## MgAu₇ (Fm3̄m)
r2SCAN results
electric field gradient (EFG) Vzz at magnesium nuclei: 0.00 ×10²¹ V/m²

## CrCoGe (Pnma)
r2SCAN results
electric field gradient (EFG) Vzz at chromium nuclei: -0.62 ×10²¹ V/m²
ηQ(Cr): 0.29
absolute value of eQV_zz/h at the chromium nucleus: 2.24 MHz
highest-frequency Cr NQR line: 1.14 MHz
electric field gradient (EFG) Vzz at cobalt nuclei: -1.93 ×10²¹ V/m²
ηQ(Co): 0.18

## ZrCo4Ag (F-43m)
r2SCAN results
electric field gradient (EFG) Vzz at zirconium nuclei: 0.00 ×10²¹ V/m²
electric field gradient (EFG) Vzz at cobalt nuclei: -3.27 ×10²¹ V/m²
ηQ(Co): 0.00
absolute value of eQV_zz/h at the cobalt nucleus: 33.2 MHz
highest-frequency Co NQR line: 7.11 MHz
electric field gradient (EFG) Vzz at silver nuclei: 0.00 ×10²¹ V/m²

## CaMg4Pd (Pmma)
r2SCAN results
electric field gradient (EFG) Vzz at calcium nuclei: 1.59 ×10²¹ V/m²
ηQ(Ca): 0.61
absolute value of eQV_zz/h at the calcium nucleus: 1.57 MHz
highest-frequency Ca NQR line: 0.322 MHz
electric field gradient (EFG) Vzz at palladium nuclei: -2.72 ×10²¹ V/m²
ηQ(Pd): 0.33